Q: What does r²SCAN give for Ba8Ag2Ge (Cm)?
A: The n(Ba 5p) per atom summed over filled states is 6.0, the band center ε_5p − EF of occupied Ba states is -14.59 eV, the n(Ag 4d) per atom summed over filled states is 9.9, the band center ε_4d − EF of occupied Ag states is -4.86 eV, the n(Ge 4s) per atom summed over filled states is 1.8 and the band center ε_4s − EF of occupied Ge states is -7.41 eV.

Task: estimate the r²SCAN result for FrLiZnS2 (I-4m2).
Answer: n(Zn 3d) per atom summed over filled states 10, barycentre of the filled part of the Zn 3d band referenced to the valence band edge Ev -5.82 eV, n(S 3p) per atom summed over filled states 5.3 and barycentre of the filled part of the S 3p band referenced to the valence band edge Ev -1.45 eV

Task: estimate the r²SCAN result for PdPtAuSn (I-4m2).
Answer: n(Pd 4d) per atom summed over filled states 9.4, band center ε_4d − EF of occupied Pd states -3.15 eV, n(Pt 5d) per atom summed over filled states 9.1, band center ε_5d − EF of occupied Pt states -3.38 eV, n(Au 5d) per atom summed over filled states 9.7 and band center ε_5d − EF of occupied Au states -4.92 eV

Task: estimate the r²SCAN result for BaPd2Si2 (C2/m).
Answer: n(Ba 5p) per atom summed over filled states 6.0, band center ε_5p − EF of occupied Ba states -13.89 eV, n(Pd 4d) per atom summed over filled states 9.3, band center ε_4d − EF of occupied Pd states -3.95 eV, n(Si 3p) per atom summed over filled states 3.1 and band center ε_3p − EF of occupied Si states -3.07 eV

Q: What does r²SCAN give for YRuPd2B (P4/mmm)?
A: The n(Y 4d) per atom summed over filled states is 1.8, the band center ε_4d − EF of occupied Y states is -2.94 eV, the n(Ru 4d) per atom summed over filled states is 7.5, the band center ε_4d − EF of occupied Ru states is -2.13 eV, the n(Pd 4d) per atom summed over filled states is 9.2 and the band center ε_4d − EF of occupied Pd states is -3.80 eV.

Task: estimate the r2SCAN+rVV10 result for La2AuTe4 (P21/m).
Answer: n(La 5d) per atom summed over filled states 1.9, n(La 4f) per atom summed over filled states 0.2, band center ε_4f − EF of occupied La states -2.08 eV, n(Au 5d) per atom summed over filled states 9.7, band center ε_5d − EF of occupied Au states -5.01 eV and n(Te 5s) per atom summed over filled states 1.7

Q: What does r²SCAN give for HfZrAs (P-62m)?
A: The n(As 4p) per atom summed over filled states is 3.7 and the band center ε_4p − EF of occupied As states is -4.71 eV.

Q: What does r²SCAN give for CsK2AuO2 (Pnma)?
A: The n(O 2p) per atom summed over filled states is 5.2 and the barycentre of the filled part of the O 2p band referenced to the valence band edge Ev is -1.70 eV.

Task: estimate the r²SCAN result for Rb2CdZn2O4 (C2/m).
Answer: n(O 2p) per atom summed over filled states 5.3 and barycentre of the filled part of the O 2p band referenced to the valence band edge Ev -2.23 eV

Task: estimate the r2SCAN+rVV10 result for FrScPo2 (P63/mmc).
Answer: n(Sc 3d) per atom summed over filled states 1.6, barycentre of the filled part of the Sc 3d band referenced to the valence band edge Ev -1.90 eV, n(Po 6p) per atom summed over filled states 4.8 and barycentre of the filled part of the Po 6p band referenced to the valence band edge Ev -2.01 eV

Task: estimate the r²SCAN result for Cs2RbIrO4 (I-4m2).
Answer: n(O 2p) per atom summed over filled states 5.0 and barycentre of the filled part of the O 2p band referenced to the valence band edge Ev -2.78 eV

Task: estimate the r²SCAN result for HfTa2Sb (Cmcm).
Answer: n(Sb 5p) per atom summed over filled states 3.5 and band center ε_5p − EF of occupied Sb states -4.28 eV

Task: estimate the r²SCAN result for MgRuSi (I4mm).
Answer: n(Ru 4d) per atom summed over filled states 7.8, band center ε_4d − EF of occupied Ru states -3.07 eV, n(Si 3p) per atom summed over filled states 3.0 and band center ε_3p − EF of occupied Si states -4.23 eV

Q: What does r²SCAN give for Ti4CuGa3 (P4/mmm)?
A: The n(Ga 4p) per atom summed over filled states is 2.4 and the band center ε_4p − EF of occupied Ga states is -3.29 eV.

Q: What does r2SCAN+rVV10 give for SrAs (Pbca)?
A: The n(As 4s) per atom summed over filled states is 1.7, the barycentre of the filled part of the As 4s band referenced to the valence band edge Ev is -10.06 eV, the n(As 4p) per atom summed over filled states is 4.4 and the barycentre of the filled part of the As 4p band referenced to the valence band edge Ev is -1.99 eV.

Q: What does r²SCAN give for Sc4Pd15In (P4/mmm)?
A: The n(In 5p) per atom summed over filled states is 1.9 and the band center ε_5p − EF of occupied In states is -3.69 eV.

Q: What does r2SCAN+rVV10 give for C2O2N2Br2 (P212121)?
A: The n(Br 4p) per atom summed over filled states is 4.9 and the barycentre of the filled part of the Br 4p band referenced to the valence band edge Ev is -2.61 eV.

Task: estimate the r²SCAN result for Ta2NiZn3 (P63/mmc).
Answer: n(Ta 5d) per atom summed over filled states 4.4, band center ε_5d − EF of occupied Ta states -1.89 eV, n(Ni 3d) per atom summed over filled states 8.9, band center ε_3d − EF of occupied Ni states -2.14 eV, n(Zn 3d) per atom summed over filled states 9.9 and band center ε_3d − EF of occupied Zn states -7.48 eV

Q: What does r2SCAN+U+rVV10 give for CuFeI2Br2 (P1)?
A: The n(Br 4p) per atom summed over filled states is 5.5 and the barycentre of the filled part of the Br 4p band referenced to the valence band edge Ev is -2.98 eV.

Q: What does r²SCAN give for Sc4Rh2PdZn (R-3m)?
A: The n(Zn 3d) per atom summed over filled states is 9.9 and the band center ε_3d − EF of occupied Zn states is -7.52 eV.

Q: What does r²SCAN give for SrPt6Ga4 (P-6m2)?
A: The n(Pt 5d) per atom summed over filled states is 9.0, the band center ε_5d − EF of occupied Pt states is -3.58 eV, the n(Ga 4s) per atom summed over filled states is 1.2, the band center ε_4s − EF of occupied Ga states is -7.32 eV, the n(Ga 4p) per atom summed over filled states is 2.2 and the band center ε_4p − EF of occupied Ga states is -4.28 eV.

Task: estimate the r²SCAN result for La2MgRh4P3 (P-4m2).
Answer: n(P 3p) per atom summed over filled states 3.6 and band center ε_3p − EF of occupied P states -4.51 eV

Task: estimate the r2SCAN+U+rVV10 result for C4H12Mo5N2O16 (C2/c).
Answer: n(C 2p) per atom summed over filled states 2.9, barycentre of the filled part of the C 2p band referenced to the valence band edge Ev -4.78 eV, n(O 2p) per atom summed over filled states 4.7 and barycentre of the filled part of the O 2p band referenced to the valence band edge Ev -2.25 eV

Q: What does r²SCAN give for La2Pd3Ga4Si (P-4m2)?
A: The n(La 5d) per atom summed over filled states is 2.0, the band center ε_5d − EF of occupied La states is -2.43 eV, the n(La 4f) per atom summed over filled states is 0.2, the band center ε_4f − EF of occupied La states is -1.79 eV, the n(Pd 4d) per atom summed over filled states is 9.2 and the band center ε_4d − EF of occupied Pd states is -3.44 eV.